Calculated properties

DFT (r2SCAN) gives La$_2$AuP$_2$O (space group C2/m, No. 12) a states at Fermi level with spin-orbit coupling of 0.02 per eV per atom. DFT (r2SCAN) predicts that Ti5NiSb2 (space group I4/mcm) has a states at Fermi level with spin-orbit coupling of 0.91 per eV per atom. DFT (r2SCAN) predicts that CaPdPtAl$_5$ (space group Imm2, No. 44) has a states at Fermi level with spin-orbit coupling of 0.29 per eV per atom. DFT (r2SCAN) gives Pt3BiSbSe2 (space group C2/m) a states at Fermi level with spin-orbit coupling of 0.31 per eV per atom. DFT (r2SCAN) gives CaAuGaAl$_2$ (space group I4mm, No. 107) a states at Fermi level with spin-orbit coupling of 0.31 per eV per atom. DFT (r2SCAN) gives Ni2RhIr (space group I-4m2) a states at Fermi level with spin-orbit coupling of 1.18 per eV per atom and a cohesive energy with spin-orbit coupling of 5.19 eV/atom. r2SCAN+rVV10 predicts that Sn4SbSeS2 (space group P2/m) has a states at Fermi level with spin-orbit coupling of 0.34 per eV per atom. DFT (r2SCAN) gives HfAg$_2$Zn$_3$ (space group P4/mmm, No. 123) a states at Fermi level with spin-orbit coupling of 0.37 per eV per atom. DFT (r2SCAN) predicts that ordered CuTe$_{0.25}$Se$_{0.25}$S$_{0.5}$ (space group I-4, No. 82) has a states at Fermi level with spin-orbit coupling of 0.70 per eV per atom. DFT (r2SCAN) predicts that Sc$_5$Zn$_2$Sn (space group I4/mcm, No. 140) has a states at Fermi level with spin-orbit coupling of 0.46 per eV per atom. DFT (r2SCAN) predicts that Hf3Ni (space group Cmcm) has a states at Fermi level with spin-orbit coupling of 1.11 per eV per atom and a cohesive energy with spin-orbit coupling of 5.90 eV/atom. DFT (r2SCAN) gives La$_2$Pd$_6$Sb$_3$ (space group P-62m, No. 189) a states at Fermi level with spin-orbit coupling of 0.35 per eV per atom. DFT (r2SCAN) predicts that CoRh$_2$Ir (space group I4/mmm, No. 139) has a states at Fermi level with spin-orbit coupling of 0.92 per eV per atom and a cohesive energy with spin-orbit coupling of 5.37 eV/atom. DFT (r2SCAN) gives Hf2Ni2Cu (space group P4/mbm) a states at Fermi level with spin-orbit coupling of 0.59 per eV per atom and a cohesive energy with spin-orbit coupling of 5.38 eV/atom. DFT (r2SCAN) predicts that Y$_2$Rh$_3$Sb (space group P6$_3$/mmc, No. 194) has a states at Fermi level with spin-orbit coupling of 0.45 per eV per atom. DFT (r2SCAN) predicts that ordered Hf$_{0.75}$Zr$_{0.25}$Pt (space group Pm, No. 6) has a states at Fermi level with spin-orbit coupling of 0.54 per eV per atom and a cohesive energy with spin-orbit coupling of 6.73 eV/atom. DFT (r2SCAN) predicts that NiPdAuZn (space group F-43m, No. 216) has a states at Fermi level with spin-orbit coupling of 0.51 per eV per atom. DFT (r2SCAN) gives CaBeOsO$_5$ (space group C2/c, No. 15) a states at Fermi level with spin-orbit coupling of 0.22 per eV per atom and a cohesive energy with spin-orbit coupling of 5.62 eV/atom. DFT (r2SCAN) gives Mg$_4$Pd$_5$Sn$_4$ (space group R3m, No. 160) a states at Fermi level with spin-orbit coupling of 0.40 per eV per atom. DFT (r2SCAN) gives CaBiCr2O8 (space group I-4m2) a states at Fermi level with spin-orbit coupling of 0.26 per eV per atom. DFT (r2SCAN) gives Ta3Ga (space group Cmcm) a states at Fermi level with spin-orbit coupling of 0.41 per eV per atom. DFT (r2SCAN) gives HfZrNi2Cu2In2 (space group P-4m2) a states at Fermi level with spin-orbit coupling of 0.38 per eV per atom. DFT (r2SCAN) predicts that Pu$_2$RuPb (space group P4/mmm, No. 123) has a states at Fermi level with spin-orbit coupling of 1.08 per eV per atom. DFT (r2SCAN) predicts that YSc$_2$Hf (space group R3m, No. 160) has a states at Fermi level with spin-orbit coupling of 0.84 per eV per atom and a cohesive energy with spin-orbit coupling of 4.43 eV/atom. DFT (r2SCAN) predicts that MgAuZn (space group Cmcm, No. 63) has a states at Fermi level with spin-orbit coupling of 0.29 per eV per atom. DFT (r2SCAN) gives La4UN5 (space group I4) a states at Fermi level with spin-orbit coupling of 0.39 per eV per atom. DFT (r2SCAN) predicts that Ca8IrIn2 (space group C2/m) has a states at Fermi level with spin-orbit coupling of 0.80 per eV per atom. DFT (r2SCAN) gives CaYAu$_4$Zn$_2$ (space group P4/mmm, No. 123) a states at Fermi level with spin-orbit coupling of 0.40 per eV per atom. r2SCAN+rVV10 predicts that KAgAmTe$_3$ (space group Cmcm, No. 63) has a states at Fermi level with spin-orbit coupling of 0.57 per eV per atom. DFT (r2SCAN) gives Fe$_2$Pd$_8$Pt (space group Immm, No. 71) a states at Fermi level with spin-orbit coupling of 0.56 per eV per atom. DFT (r2SCAN) gives ScAuSn (space group P6$_3$mc, No. 186) a states at Fermi level with spin-orbit coupling of 0.15 per eV per atom. r2SCAN+rVV10 gives Sn$_6$AsSe$_3$S$_2$ (space group C2/m, No. 12) a states at Fermi level with spin-orbit coupling of 0.29 per eV per atom.